| Crystal | Space group | System | Method | Remark | Result |
|---|---|---|---|---|---|
| tetragonal Mn$_{2}$LaBaS$_{5}$ | P4/mmm, No. 123 | +1.5% biaxial strain in the (001) plane, other dimensions held | DFT-PBEsol | doubtful | energy difference ΔE with respect to the unstrained lattice 4.738 meV per atom |
| orthorhombic chromium disilicide | Fddd, No. 70 | +3.38% shear strain between [010] and [100] | DFT (LDA) | - | energy difference ΔE with respect to the unstrained lattice 7.170 meV per atom; shear stress τ 5.965 GPa |
| cubic Cr$_{7}$Ge | Pm$\bar{3}$, No. 200 | +1% biaxial strain in the (111) plane | PET-OMat-S (machine-learned potential) | - | energy difference ΔE with respect to the unstrained lattice 2.460 meV per atom; mean in-plane stress σ$_{∥}$ (positive = tensile) 3.262 GPa |
| monoclinic Ca$_{2}$Cs$_{4}$Te$_{3}$S | Cm, No. 8 | +4.5% shear strain between [001] and [010] | DFT (LDA) | - | energy difference ΔE with respect to the unstrained lattice 0.796 meV per atom; shear stress τ 0.186 GPa |